Simulation summary

compound  space group  method  result
orthorhombic Ca2CoRh2Ir2B4  Fmmm  r2SCAN  quadrupole coupling size (Co) 40.8 MHz; highest NQR line (Co) 8.59 MHz; field gradient Vzz (Rh) 6.06 ×10²¹ V/m²; field gradient Vzz (B) 1.06 ×10²¹ V/m²; field gradient's asymmetry (B) 0.76
kuznetsovite (Hg3(AsO4)Cl)  -  r2SCAN  quadrupole coupling size (Cl) 4.38 MHz; highest NQR line (Cl) 2.19 MHz
triclinic C9H11AlO2S  P-1  r²SCAN+rVV10  quadrupole coupling size (S) 34.6 MHz; highest NQR line (S) 19.6 MHz
YWGe3  P63/mmc  r2SCAN  quadrupole coupling size (Ge) 25.1 MHz; highest NQR line (Ge) 4.18 MHz
LaAlGe  P-6m2  r2SCAN  quadrupole coupling size (Al) 3.16 MHz; highest NQR line (Al) 0.948 MHz; field gradient Vzz (Ge) -3.05 ×10²¹ V/m²; field gradient's asymmetry (Ge) 0.00; quadrupole coupling size (Ge) 14.4 MHz; highest NQR line (Ge) 2.41 MHz
tetragonal Pt2ZnIn  P4/mmm  r2SCAN  quadrupole coupling size (In) 112 MHz; highest NQR line (In) 18.6 MHz
Na2Cu2UTe4  C2/m  r²SCAN+rVV10  quadrupole coupling size (Cu) 7.91 MHz; highest NQR line (Cu) 4.42 MHz
tetragonal BaMg2InGe  I4mm  r2SCAN  quadrupole coupling size (Mg) 3.10 MHz; highest NQR line (Mg) 0.849 MHz; field gradient Vzz (In) 1.08 ×10²¹ V/m²; field gradient's asymmetry (In) 0.00; quadrupole coupling size (In) 20.2 MHz; highest NQR line (In) 3.36 MHz
tetragonal TlYCu2F8  I422  r²SCAN+U  quadrupole coupling size (Cu) 88.1 MHz; highest NQR line (Cu) 44.1 MHz; field gradient Vzz (F) 9.29 ×10²¹ V/m²; field gradient's asymmetry (F) 0.35
rhombohedral MgNiGa4O8  R3m  r²SCAN+U  quadrupole coupling size (Ni) 0.356 MHz; highest NQR line (Ni) 0.178 MHz
orthorhombic NbCuSn  Pnma  r2SCAN  quadrupole coupling size (Cu) 16.7 MHz; highest NQR line (Cu) 8.70 MHz; field gradient Vzz (Sn) 9.35 ×10²¹ V/m²; field gradient's asymmetry (Sn) 0.47
trigonal MgZn2N2  P-3m1  r2SCAN  quadrupole coupling size (Zn) 22.7 MHz; highest NQR line (Zn) 6.82 MHz; field gradient Vzz (N) 0.93 ×10²¹ V/m²; field gradient's asymmetry (N) 0.00; quadrupole coupling size (N) 0.461 MHz; highest NQR line (N) 0.346 MHz